In2O5P [P-1], oxygen-site carbon, 2i site, fractional coordinates 0.21, 0.18, 0.71, growth regime where this defect forms most readily / r2SCAN with HSE06 band edges / formation energy at the VBM for charge state -1: 5.81 eV / formation energy at the VBM for charge state -2: 8.15 eV
C20H18N2O6 [P-1] / r2SCAN+rVV10 / mh at 11° to the (100) plane normal: 0.97 m_0 / hole effective mass mh* at 13° to the [01−1] axis: 2.3 m_0 / hole effective mass mh* at 15° to the [011] axis: 7.7 m_0
IrNaTe2 [P6_3/mmc], biaxially strained by -0.75% in the (0001) plane / MS1 / energy relative to the unstrained structure: 1.362 meV per atom / mean in-plane normal stress in the tension-positive convention: -1.060 GPa
AuPdLa2 [Pmc2_1] / r2SCAN / ε2^inter(3 eV): 8.9 / ε2^inter(5 eV): 6.3
CuYbCeTe3 [Cmcm] / r2SCAN+rVV10 / copper 3d occupation number per atom: 9.8 / mean energy of the filled copper 3d states measured from the valence band edge: -3.02 eV / tellurium 5s occupation number per atom: 1.6 / mean energy of the filled tellurium 5s states measured from the valence band edge: -11.77 eV / tellurium 5p occupation number per atom: 4.5 / mean energy of the filled tellurium 5p states measured from the valence band edge: -3.36 eV
VZr8 [I4/mmm], +3% equibiaxial strain in (001), other strain components zero / PBEsol+DMFT / largest paramagnetic-state d-shell local moment at long times: 1.902 μB / maximum equal-time d-shell moment: 2.556 μB
cadmium indium selenide [I-42m] / r2SCAN / lowest ω_opt(Γ) (< 0 if imaginary): 56.43 cm-1
Ba2La2O5 [P21/c], +1.5% biaxial strain in the (001) plane, other dimensions held / PET-OMat-S (machine-learned potential) / energy relative to the unstrained structure: 4.024 meV per atom / mean in-plane normal stress in the tension-positive convention: 2.193 GPa
SnKP [P6_3mc], (11-20) surface / r2SCAN / surface formation energy: 0.54 J/m2
MgSb2O5 [P-1] / r2SCAN / density: 4.35 g/cm^3 / decomposition energy (negative if stable): 217 meV per atom / crystal binding energy relative to isolated atoms: 4.34 eV per atom
KMgH9C2O10 [P-1] / r2SCAN / ΔE(VB1–VB2): 0.21 eV
Ir3RhCa2As4 [P-4m2] / r2SCAN / ε2^inter(0.5 eV): 57 / ε2^inter(0.75 eV): 46 / ε2^inter(1 eV): 33 / ε2^inter(1.25 eV): 23 / ε2^inter(1.5 eV): 23 / ε2^inter(2 eV): 14
Zr3TeBr7 [P3m1] / r2SCAN+rVV10 shifted to the HSE06 gap / theoretical offset of the absorption onset above the band gap: 0.15 eV / direct optical absorption onset E_onset at 10 μm⁻¹: 1.65 eV / absorption coefficient at 589 nm from direct transitions: 4.4 per μm / limiting efficiency of a 0.5-micrometre-thick solar cell based on the direct absorption spectrum: 23.3 %
GaAuSrBa [Amm2] / r2SCAN / E_f: -0.58 eV per atom
Ba3CS [C2/m] / r2SCAN (remark: the magnetic order is undecided) / largest site-resolved magnetic moment: 0.10 μB / Js: 0.04 T / absolute DOS spin polarization at EF: 33 %
Zn7MgSe8 [F-43m], selenium vacancy, site multiplicity 16, Wyckoff letter e, coordinates 0.63 0.63 0.63 / DD-RSH-CAM (remark: further charges may be stable) / trap level Et − Ev (+2/0): 2.05 eV / trap depth Ec − Et (+2/0): 1.12 eV